DFT results

crystal	space group	case	method	remark	result	experimental value
scheelite-type KTcO4	I41/a	W on Tc's site	r2SCAN with HSE06 band edges	further charges may be stable	(0/−) thermodynamic transition level above the valence band edge 2.69 eV; (0/−) thermodynamic transition level below the conduction band edge 2.08 eV	-
LiSi2N3	Cmc21	N vacancy, site 4a at 0 0.23 0.57	DD-RSH-CAM	further charges may be stable	(3+/+) thermodynamic transition level above the valence band edge 1.01 eV; (3+/+) thermodynamic transition level below the conduction band edge 6.65 eV; (+/0) thermodynamic transition level above the valence band edge 4.57 eV; (+/0) thermodynamic transition level below the conduction band edge 3.09 eV; (0/−) thermodynamic transition level above the valence band edge 5.05 eV; (0/−) thermodynamic transition level below the conduction band edge 2.61 eV	-
strontium aluminum arsenide Sr₃Al₂As₄	C2/c, monoclinic	Alᵢ defect	r2SCAN+rVV10 with HSE06 band edges	-	(3+/2+) thermodynamic transition level above the valence band edge 0.79 eV; (3+/2+) thermodynamic transition level below the conduction band edge 0.99 eV; (2+/+) thermodynamic transition level above the valence band edge 0.92 eV; (2+/+) thermodynamic transition level below the conduction band edge 0.86 eV; (+/0) thermodynamic transition level above the valence band edge 1.21 eV; (+/0) thermodynamic transition level below the conduction band edge 0.57 eV	-
β-Ga2O3	C2/m	Ca on Ga's site next to Li on Ga's site	PBE0	the host may rearrange around Ca_Ga–Li_Ga(+1)	(+/0) thermodynamic transition level above the valence band edge 1.18 eV	-
Ba3(PO4)2	R-3m	O vacancy, site 18h at 0.15 0.85 0.57	DD-RSH-CAM	further charges may be stable	(2+/0) thermodynamic transition level above the valence band edge 4.66 eV; (2+/0) thermodynamic transition level below the conduction band edge 4.39 eV	-
lithium tetraamidoaluminate	P2₁/c, monoclinic	Al_Li defect	HSE06	further charges may be stable	(2+/+) thermodynamic transition level above the valence band edge 3.34 eV; (2+/+) thermodynamic transition level below the conduction band edge 1.66 eV; (+/0) thermodynamic transition level above the valence band edge 3.82 eV; (+/0) thermodynamic transition level below the conduction band edge 1.19 eV	-
barium lanthanum zinc sulfide BaLa₂ZnS₅	I4/mcm, tetragonal	V_S defect, site 4c at 0 0 0	DD-RSH-CAM	further charges may be stable	(2+/+) thermodynamic transition level above the valence band edge 2.34 eV; (2+/+) thermodynamic transition level below the conduction band edge 0.28 eV	-
YAlO3	Pnma	substitutional Mn on the Y site	r2SCAN with HSE06 band edges	-	(3+/+) thermodynamic transition level above the valence band edge 0.49 eV; (3+/+) thermodynamic transition level below the conduction band edge 6.87 eV; (+/0) thermodynamic transition level above the valence band edge 1.60 eV; (+/0) thermodynamic transition level below the conduction band edge 5.76 eV; (0/−) thermodynamic transition level above the valence band edge 2.33 eV; (0/−) thermodynamic transition level below the conduction band edge 5.03 eV	-
double perovskite La₂MgPtO₆	-	N_O defect, site 4e at 0.26 0.71 0.04	DD-RSH-CAM	-	(+/0) thermodynamic transition level above the valence band edge 1.61 eV; (+/0) thermodynamic transition level below the conduction band edge 3.43 eV; (0/−) thermodynamic transition level above the valence band edge 2.52 eV; (0/−) thermodynamic transition level below the conduction band edge 2.52 eV	-
gallium vanadate	C2/m, monoclinic	Cl_O defect, site 4i at 0.14 0 1.0	HSE06	further charges may be stable	(+/0) thermodynamic transition level above the valence band edge 2.02 eV; (+/0) thermodynamic transition level below the conduction band edge 1.69 eV	-
Cd2 Ge1 P4 Sn1	I4̄, tetragonal	Li_Cd defect, site 2c at 0 0.5 0.25	DD-RSH-CAM	-	(0/−) thermodynamic transition level above the valence band edge 0.03 eV; (0/−) thermodynamic transition level below the conduction band edge 1.40 eV	-
Sb2(SO4)3	P21/c	interstitial O	HSE06	-	(2+/0) thermodynamic transition level above the valence band edge 1.44 eV; (2+/0) thermodynamic transition level below the conduction band edge 4.14 eV; (0/2−) thermodynamic transition level above the valence band edge 1.63 eV; (0/2−) thermodynamic transition level below the conduction band edge 3.95 eV	-
Ba5 S1 Se4	Immm, orthorhombic	La_Ba defect, site 4i at 0 0 0.4	HSE06	-	(+/0) thermodynamic transition level above the valence band edge 2.80 eV; (+/0) thermodynamic transition level below the conduction band edge 0.04 eV	-
diamond (carbon)	-	nearest-neighbor N_C–Mg_C pair	HSE06	-	(+/0) thermodynamic transition level above the valence band edge 1.32 eV; (+/0) thermodynamic transition level below the conduction band edge 3.98 eV; (0/−) thermodynamic transition level above the valence band edge 2.12 eV; (0/−) thermodynamic transition level below the conduction band edge 3.19 eV	-
bismuth molybdenum oxide Bi₁₀Mo₃O₂₄	C2, monoclinic	Biᵢ defect	r2SCAN with HSE06 band edges	further charges may be stable	(5+/3+) thermodynamic transition level above the valence band edge 0.52 eV; (5+/3+) thermodynamic transition level below the conduction band edge 3.30 eV; (3+/+) thermodynamic transition level above the valence band edge 2.36 eV; (3+/+) thermodynamic transition level below the conduction band edge 1.46 eV; (+/−) thermodynamic transition level above the valence band edge 2.71 eV; (+/−) thermodynamic transition level below the conduction band edge 1.10 eV	-
wurtzite gallium nitride	-	Mn_Ga defect	r²SCAN	-	(2+/+) thermodynamic transition level above the valence band edge 0.38 eV; (+/0) thermodynamic transition level above the valence band edge 0.81 eV; (0/−) thermodynamic transition level above the valence band edge 1.42 eV	GaN (P63mc): defect level above the valence band 1.8 eV (for Mn, acceptor ionization energy)
diamond cubic silicon	-	nearest-neighbor V_Si–As_Si pair	r²SCAN	-	(+/0) thermodynamic transition level above the valence band edge 0.06 eV; (0/−) thermodynamic transition level above the valence band edge 0.57 eV	-
Al–Hf–O glass (25 at.% Al, 12.5 at.% Hf and 62.5 at.% O)	-	Clᵢ defect, mean over sites	r²SCAN	the same calculation in HSE06 failed its lab check; a learned potential made the glass	(+/0) thermodynamic transition level above the valence band edge 0.75 eV; (0/−) thermodynamic transition level above the valence band edge 0.64 eV; (+/−) thermodynamic transition level above the valence band edge 0.70 eV	-
cesium erbium zinc selenide CsErZnSe₃	Cmcm, orthorhombic	Zn_Er defect	r2SCAN+rVV10 with HSE06 band edges	4f levels left out	(0/−) thermodynamic transition level above the valence band edge 0.84 eV; (0/−) thermodynamic transition level below the conduction band edge 2.21 eV	-
uranyl chloride	Pnma, orthorhombic	Hᵢ defect	DD-RSH-CAM	-	(+/0) thermodynamic transition level above the valence band edge 1.61 eV; (+/0) thermodynamic transition level below the conduction band edge 3.78 eV	-
HfZrO4	Pc	Ga on Hf's site next to Sc on Hf's site, an ordered alloy	HSE06	the host may rearrange around Ga_Hf–Sc_Hf(+1); a lower state of Ga_Hf–Sc_Hf(+1) may be missing; the host may rearrange around Ga_Hf–Sc_Hf(0)	(+/0) thermodynamic transition level above the valence band edge 0.72 eV; (+/0) thermodynamic transition level below the conduction band edge 4.86 eV	-
barium strontium fluoride BaSr₃F₈	Pm3̄m, cubic	Srᵢ defect	HSE06	further charges may be stable	(2+/0) thermodynamic transition level above the valence band edge 7.90 eV; (2+/0) thermodynamic transition level below the conduction band edge 0.73 eV	-
low quartz (silica)	-	Ptᵢ defect	r2SCAN with HSE06 band edges	further charges may be stable	(2+/+) thermodynamic transition level above the valence band edge 1.70 eV; (2+/+) thermodynamic transition level below the conduction band edge 6.08 eV; (+/0) thermodynamic transition level above the valence band edge 3.49 eV; (+/0) thermodynamic transition level below the conduction band edge 4.29 eV; (0/2−) thermodynamic transition level above the valence band edge 6.11 eV; (0/2−) thermodynamic transition level below the conduction band edge 1.67 eV	-
Ca-Ag-Bi compound CaAgBi	P6₃mc, hexagonal	La_Ca defect	HSE06	-	(+/0) thermodynamic transition level above the valence band edge 0.13 eV; (+/0) thermodynamic transition level below the conduction band edge 0.00 eV	-